Calculations on HfNbSi2C4 (P3m1) with PBEsol yield a unit cell volume (8 atoms) of 100.2 Å³.
With OFR2, we obtain for Mo₃V₅ (P4/mmm, no. 123) a unit-cell volume of 111.0 Å³, a number of formula units Z of 1 and a volume per atom of 13.88 Å³.
Calculations on AuNb₂ (P4/nmm, no. 129) with PBEsol yield a unit cell volume (Z = 2) of 104.2 Å³.
Calculations on antiperovskite ZnCo₃C with r2SCAN yield a volume of the conventional unit cell (5 atoms) of 51.55 Å³.
With PBE, we obtain for Al₂Fe₄NbTa (R3̄m, no. 166) a conventional cell volume (hexagonal axes) of 311.2 Å³, a number of atoms in the cell of 24 and a volume per atom of 12.97 Å³.
With r²SCAN+U, we obtain for CoLaSr₂O₅ (C2, no. 5) a volume of the unit cell of 517.3 Å³ and a number of atoms in the cell of 36.
Calculations on AgCo₃ (Pmmm, no. 47) with MACE-MPA-0 (machine-learned potential) yield a cell volume V (Z = 1) of 51.68 Å³.
Calculations on NiInCo (P3m1, no. 156) with PBEsol yield a volume of the unit cell of 42.04 Å³, a number of atoms in the cell of 3 and a volume per atom of 14.01 Å³.
With PET-MAD-S 1.6 (machine-learned potential), we obtain for TlI (Cmcm, no. 63) a unit-cell volume (Z = 4) of 320.9 Å³.
With r2SCAN, we obtain for LaAmN2 (R-3m) a unit-cell volume (hexagonal axes, 12 atoms) of 203.3 Å³.
Calculations on Ga₂CoMn₅ (P4̄m2, no. 115) with r2SCAN yield a cell volume V (8 atoms) of 109.0 Å³.
With r2SCAN, we obtain for AlRhMoNb (P4mm, no. 99) a unit cell volume (4 atoms) of 61.68 Å³.
Calculations on HgCaO₂ (P6₃/mmc, no. 194) with r²SCAN+rVV10 yield a unit cell volume (8 atoms) of 135.7 Å³ and a volume per atom of 16.96 Å³.
With r²SCAN+rVV10, we obtain for Mg₂KHTe₂ (P4/mmm, no. 123) a cell volume V of 152.2 Å³ and a number of atoms in the cell of 6.
Calculations on Sn₂Se₃ (R3̄m, no. 166) with r²SCAN+rVV10 yield a volume of the conventional unit cell (hexagonal axes, 30 atoms) of 807.8 Å³.
With HSE06, we obtain for Sc₂CaF₈ (C222, no. 21) a volume of the unit cell (22 atoms) of 435.4 Å³ and a volume per atom of 19.79 Å³.